Calculations on the 99Ru Mössbauer spectrum of orthorhombic Ru2ScY2 (Immm, orthorhombic) with r2SCAN yield an isomeric shift of ruthenium referred to Ru metal of 0.13 mm/s, a Ru quadrupole coupling constant of -0.59 mm/s, an electric field gradient Vzz at Ru of -7.56 ×10²¹ V/m² and a η of the EFG at Ru of 0.64. Calculations on the 99Ru Mössbauer spectrum of tetragonal FeRu2Zr3 (P4/mmm, tetragonal) with r2SCAN yield an isomeric shift of ruthenium referred to Ru metal of -0.03 mm/s, a Ru quadrupole coupling constant of 0.04 mm/s, an electric field gradient Vzz at Ru of 0.49 ×10²¹ V/m² and a η of the EFG at Ru of 0.00. Calculations on the 99Ru Mössbauer spectrum of tetragonal AuRuTa2 (I4/mmm, tetragonal) with r2SCAN yield an isomeric shift of ruthenium referred to Ru metal of -0.15 mm/s, a Ru quadrupole coupling constant of -0.39 mm/s, an electric field gradient Vzz at Ru of -5.02 ×10²¹ V/m² and a η of the EFG at Ru of 0.00. Calculations on the 99Ru Mössbauer spectrum of BaLa2YRu (P4/mmm) with r2SCAN yield an isomeric shift of ruthenium referred to Ru metal of 0.21 mm/s, a Ru quadrupole coupling constant of -0.46 mm/s, an electric field gradient Vzz at Ru of -5.97 ×10²¹ V/m² and a η of the EFG at Ru of 0.00. Calculations on the 99Ru Mössbauer spectrum of La2Ru2Ga2C (C2/m) with r2SCAN yield an isomeric shift of ruthenium referred to Ru metal of -0.13 mm/s, a Ru quadrupole coupling constant of -0.07 mm/s, an electric field gradient Vzz at Ru of -0.88 ×10²¹ V/m² and a η of the EFG at Ru of 0.25. With r2SCAN, we obtain for the 99Ru Mössbauer spectrum of hexagonal Bi2RuSc3Zr3 (P-62m, hexagonal) an isomeric shift of ruthenium referred to Ru metal of 0.28 mm/s, a Ru quadrupole coupling constant of 0.73 mm/s, an electric field gradient Vzz at Ru of 9.45 ×10²¹ V/m² and a η of the EFG at Ru of 0.00. Calculations on the 99Ru Mössbauer spectrum of rhombohedral BaLa2Ru (R3m, rhombohedral) with r2SCAN yield an isomeric shift of ruthenium referred to Ru metal of 0.35 mm/s. With r2SCAN, we obtain for the 99Ru Mössbauer spectrum of orthorhombic Ca2MgRu2 (Immm, orthorhombic) an isomeric shift of ruthenium referred to Ru metal of 0.15 mm/s, a Ru quadrupole coupling constant of 1.48 mm/s, an electric field gradient Vzz at Ru of 19.0 ×10²¹ V/m² and a η of the EFG at Ru of 0.05. Calculations on the 99Ru Mössbauer spectrum of VMnRuPt (Pmmm) with r2SCAN yield an isomeric shift of ruthenium referred to Ru metal of -0.13 mm/s, a Ru quadrupole coupling constant of -0.42 mm/s, an electric field gradient Vzz at Ru of -5.37 ×10²¹ V/m² and a η of the EFG at Ru of 0.58. With r2SCAN, we obtain for the 99Ru Mössbauer spectrum of tetragonal Ru2TaZn (P4/mmm, tetragonal) an isomeric shift of ruthenium referred to Ru metal of -0.28 mm/s, a Ru quadrupole coupling constant of -0.51 mm/s, an electric field gradient Vzz at Ru of -6.59 ×10²¹ V/m² and a η of the EFG at Ru of 0.38. Calculations on the 99Ru Mössbauer spectrum of orthorhombic Cr2MnRu (Pmmm, orthorhombic) with r2SCAN yield an isomeric shift of ruthenium referred to Ru metal of -0.05 mm/s, a Ru quadrupole coupling constant of -0.14 mm/s, an electric field gradient Vzz at Ru of -1.80 ×10²¹ V/m² and a η of the EFG at Ru of 0.72. With r2SCAN, we obtain for the 99Ru Mössbauer spectrum of U2RuGa8 (P4/mmm) an isomeric shift of ruthenium referred to Ru metal of -0.34 mm/s, a Ru quadrupole coupling constant of -0.27 mm/s, an electric field gradient Vzz at Ru of -3.46 ×10²¹ V/m² and a η of the EFG at Ru of 0.00. With r2SCAN, we obtain for the 99Ru Mössbauer spectrum of tetragonal AlHfRu2 (P4/mmm, tetragonal) an isomeric shift of ruthenium referred to Ru metal of -0.29 mm/s, a Ru quadrupole coupling constant of -0.44 mm/s, an electric field gradient Vzz at Ru of -5.68 ×10²¹ V/m² and a η of the EFG at Ru of 0.02. Calculations on the 99Ru Mössbauer spectrum of tetragonal RuSiSm (P4/nmm, tetragonal) with r2SCAN yield an isomeric shift of ruthenium referred to Ru metal of -0.25 mm/s, a Ru quadrupole coupling constant of 0.44 mm/s, an electric field gradient Vzz at Ru of 5.71 ×10²¹ V/m² and a η of the EFG at Ru of 0.00.